Simulation summary

We ran rev-vdW-DF2 on Si7C6Ge (#160) and found that its volume of the unit cell (hexagonal axes) is 505.1 Å³, its number of formula units Z is 3 and its volume per atom is 12.03 Å³.

When MgBeSn2P4 (#82) is calculated with PBEsol, the volume of the conventional unit cell (Z = 2) is 352.4 Å³.

When Ir8Te5S7 (#1) is calculated with LAK, the unit cell volume is 392.9 Å³ and the number of formula units Z is 1.

We ran SevenNet-0 (machine-learned potential) on Ge5Si4C3 (#6) and found that its unit cell volume is 201.8 Å³ and its number of formula units Z is 1.